First-principles data

RbKCdH4 in Cmcm | r2SCAN | energy above the convex hull: 17 meV atom⁻¹ | cohesive energy: 1.94 eV atom⁻¹ | density ρ: 2.80 g/cm³
K2CdSi in Cmcm | r2SCAN | m*_DOS (electrons): 0.77 m_0 | N_c at 300 K: 1.7e+19 per cm³ | energy separation between the two lowest conduction bands: 0.70 eV | m_h: 0.96 m_0 | m_h* (DOS): 1.0 m_0 | N_V (300 K): 2.6e+19 per cm³